First-principles data

* tetragonal CsScO$_2$ (I$\bar{4}$2d, #122): r2SCAN net magnetic moment 0.00 μB per formula unit